Calculated properties

Within r²SCAN, BaSr7 (P-6m2) is found to have a Sr–Sr nearest-neighbor distance of 4.31 Å and a nearest-neighbour Ba–Sr distance of 4.35 Å.
tetragonal CaAg2Cu4 (I4/mmm) was studied in r²SCAN, where its mass per unit volume equals 7.532 g/cm³, its mean nearest-neighbor separation equals 2.550 Å, its lattice parameter a equals 6.519 Å, its unit cell dimension c equals 5.292 Å and its mean Ag-site bond distance (CN = 10) equals 2.708 Å.